Within HSE06, Na2BaSrP2 [P-4m2] is found to have a conventional cell volume of 184.6 Å³ and a number of formula units Z of 1.
tetragonal W8Zn [I4/mmm, No. 139] was studied in PET-OMat-S (machine-learned potential), where its conventional cell volume equals 288.4 Å³ and its number of atoms in the cell equals 18.